* PbBrF (space group Pnma): r2SCAN+rVV10 volume of the unit cell (12 atoms) 274.6 Å³
* orthorhombic NbAg (space group Pmma, No. 51): PET-OMAD-S (machine-learned potential) cell volume (Z = 2) 68.08 Å³, volume per atom 17.02 Å³
* LiN3 (space group C2/m): PBEsol conventional cell volume 84.50 Å³, number of atoms in the cell 8
* Ni2Tc2O7 (space group I41/amd): PBE+U unit cell volume 497.6 Å³, number of atoms in the cell 44